Computed values

r2SCAN run on Co₂PdPt₉ (P4/mmm, no. 123) finished: Drude plasma frequency = 5.02 eV, vF,rms = 4.04 ×10⁵ m/s, ρ·λ = 8.94 ×10⁻¹⁶ Ω m², smallest intraband plasma frequency = 4.30 eV, maximum plasma frequency = 5.34 eV, resistivity × MFP along the best axis = 8.03 ×10⁻¹⁶ Ω m²
r2SCAN run on Ca₂CuGe₆ (Amm2, no. 38) finished: Drude plasma frequency = 5.07 eV, vF,rms = 7.99 ×10⁵ m/s, ρ·λ = 16.9 ×10⁻¹⁶ Ω m², smallest intraband plasma frequency = 1.56 eV, maximum plasma frequency = 6.29 eV, resistivity × MFP along the best axis = 11.0 ×10⁻¹⁶ Ω m²